Dy$_{15}$AsO$_{24}$ (#1) by HSE06 hybrid DFT (remark: 4f levels left out) -> calculated energy band gap 4.71 eV